Compound  Symmetry  Method  Average DOS within approximately ±0.4 eV of the Fermi level [states/eV per atom]
TaNb2W8  C2/m  HSE06  0.347